DFT results

When ordered In0.625Al0.375P in Cm is calculated with HSE06, the lowest optical phonon frequency at Γ (imaginary shown as negative) is 51.50 1/cm. We ran LDA on NbCoCuAl in F-43m and found that its lowest optical phonon frequency at Γ (imaginary shown as negative) is 142.5 1/cm. We ran GGA-PBEsol on TaNb2Rh3 in P4/mmm and found that its lowest optical phonon frequency at Γ (imaginary shown as negative) is 80.44 1/cm, its phonon-limited basal-plane resistivity at room temperature is 15.62 μΩ·cm, its c-axis electron-phonon resistivity at room temperature is 16.09 μΩ·cm, its λ_e-ph is 0.778 and its 300 K electron mean free path is 5.045 nm. When Cd2Mg3S2Te3 in R3m (+2% (0001) biaxial strain) is calculated with AM05, the lowest optical phonon frequency at Γ (imaginary shown as negative) is 23.24 1/cm. When β-Mn2V2O7 in C2/m (-0.8% biaxial strain in the (001) plane) is calculated with r²SCAN, the lowest optical phonon frequency at Γ (imaginary shown as negative) is 98.83 1/cm. We ran EAM (force field) on Ti4Fe in I4/m (under 3 GPa) and found that its lowest optical phonon frequency at Γ (imaginary shown as negative) is 146.0 1/cm. When NbAu in P4/nmm is calculated with optB88-vdW, the lowest optical phonon frequency at Γ (imaginary shown as negative) is 45.76 1/cm. We ran GGA-PBEsol on LaLiAuAg in R3m and found that its lowest optical phonon frequency at Γ (imaginary shown as negative) is 60.48 1/cm, its phonon-limited basal-plane resistivity at room temperature is 127.3 μΩ·cm, its c-axis electron-phonon resistivity at room temperature is 212.2 μΩ·cm, its λ_e-ph is 1.030 and its 300 K electron mean free path is 1.531 nm. When Mo4Pt3Rh in Cmm2 is calculated with GGA-PBEsol, the lowest optical phonon frequency at Γ (imaginary shown as negative) is 108.9 1/cm, the λ_e-ph is 0.328 and the 300 K electron mean free path is 8.940 nm. We ran HSE06 on GaScIn2N4 in Cmmm and found that its lowest optical phonon frequency at Γ (imaginary shown as negative) is -53.78 1/cm. When Sc5RuAl4 in P4/mmm is calculated with GGA-PBEsol, the lowest optical phonon frequency at Γ (imaginary shown as negative) is 87.38 1/cm, the phonon-limited basal-plane resistivity at room temperature is 22.49 μΩ·cm, the c-axis electron-phonon resistivity at room temperature is 27.82 μΩ·cm, the λ_e-ph is 0.179 and the 300 K electron mean free path is 10.47 nm. We ran PET-OMat-S (machine-learned potential) on Zn5Al2S8 in I-4m2 and found that its lowest optical phonon frequency at Γ (imaginary shown as negative) is 64.60 1/cm, its isotropic average of the lattice thermal conductivity tensor at room temperature is 8.837 W/(m K), its phonon thermal conductivity κ_ph in the plane normal to c at room temperature is 8.496 W/(m K), its lattice thermal conductivity κ_L along c at room temperature is 9.519 W/(m K) and its directionally averaged lattice thermal conductivity at room temperature without isotope scattering is 9.151 W/(m K). When NbVW in P4/nmm is calculated with GGA-PBEsol, the lowest optical phonon frequency at Γ (imaginary shown as negative) is 63.10 1/cm, the phonon-limited basal-plane resistivity at room temperature is 12.57 μΩ·cm, the c-axis electron-phonon resistivity at room temperature is 26.47 μΩ·cm, the λ_e-ph is 0.734 and the 300 K electron mean free path is 4.707 nm. We ran GGA-PBEsol on BaCu2O2 in I4_1/amd ([001], [100] shear strain component = +6.75%) and found that its lowest optical phonon frequency at Γ (imaginary shown as negative) is 45.65 1/cm. We ran PET-OMAD-S+D3(BJ) (machine-learned potential) on Ga2Al4P3As3 in Pmm2 and found that its lowest optical phonon frequency at Γ (imaginary shown as negative) is 55.19 1/cm. When NbZr2C in Cmcm (+1% (010) biaxial strain) is calculated with r²SCAN, the lowest optical phonon frequency at Γ (imaginary shown as negative) is 64.74 1/cm. When LiHS in Ama2 (at the lattice parameters of LiHSe) is calculated with r²SCAN+D4, the lowest optical phonon frequency at Γ (imaginary shown as negative) is 125.6 1/cm, the average high-frequency dielectric constant is 2.777 and the directionally averaged long-wavelength refractive index is 1.667. When PbCdTe2 in P3m1 is calculated with rVV10, the lowest optical phonon frequency at Γ (imaginary shown as negative) is 10.20 1/cm. When Na2HgSiS4 in I-42m (at the lattice parameters of Na2HgSiSe4) is calculated with GGA-PBEsol, the lowest optical phonon frequency at Γ (imaginary shown as negative) is 48.60 1/cm. We ran PET-OMat-S+D3(BJ) (machine-learned potential) on CaMn2O8 in P-3m1 and found that its lowest optical phonon frequency at Γ (imaginary shown as negative) is 32.36 1/cm. When Fe7Co3PdNi3 in P4mm is calculated with GGA-PBEsol, the lowest optical phonon frequency at Γ (imaginary shown as negative) is 50.32 1/cm. We ran GGA-PBEsol on Pd5Sn in C2/m and found that its lowest optical phonon frequency at Γ (imaginary shown as negative) is 85.23 1/cm. We ran GGA-PBEsol on Mg2Hg2SSe3 in P3m1 and found that its lowest optical phonon frequency at Γ (imaginary shown as negative) is 20.49 1/cm. When LiIn2AsTe2 in I-4m2 is calculated with LDA+SOC, the lowest optical phonon frequency at Γ (imaginary shown as negative) is 38.07 1/cm.